HSE06 predicts that SrNbNiAs2 (space group I-4m2) has a volume of the unit cell (Z = 2) of 207.3 Å³ and a volume per atom of 20.73 Å³.
r²SCAN gives Ag4Zn2Ga5 (space group C2/m) a volume of the unit cell of 366.8 Å³ and a number of atoms in the cell of 22.
MACE-MPA-0 (machine-learned potential) gives Sr₄OSe₃ (space group No. 47) a volume of the unit cell of 224.2 Å³ and a number of formula units Z of 1.
EAM (force field) gives TaMo₅ (space group No. 164) a volume of the unit cell of 95.61 Å³ and a number of atoms in the cell of 6.
r²SCAN+rVV10 gives InGa₃Se₆ (space group No. 144) a volume of the unit cell of 773.7 Å³ and a number of atoms in the cell of 30.
PET-OMat-S (machine-learned potential) predicts that Hg₂STe (space group No. 166) has a volume of the unit cell (hexagonal axes) of 304.3 Å³ and a number of formula units Z of 3.
HSE06 predicts that Hf₅SnN₈ (space group No. 216) has a volume of the unit cell (56 atoms) of 739.3 Å³ and a volume per atom of 13.20 Å³.
r²SCAN gives KLiHgF₆ (space group No. 149) a volume of the unit cell of 144.6 Å³, a number of atoms in the cell of 9 and a volume per atom of 16.07 Å³.
r²SCAN+rVV10 predicts that PaO₂I (space group No. 63) has a volume of the unit cell of 377.0 Å³, a number of formula units Z of 4 and a volume per atom of 23.56 Å³.
GGA-PBEsol predicts that MgZr₃Cu₂NiAl₂ (space group No. 38) has a volume of the unit cell of 296.4 Å³ and a number of atoms in the cell of 18.
HSE06 predicts that LaOsO4 (space group Cmc21) has a volume of the unit cell (24 atoms) of 312.0 Å³.
rev-vdW-DF2 gives NbSe₂ (space group No. 166) a volume of the unit cell (hexagonal axes) of 198.9 Å³ and a number of atoms in the cell of 9.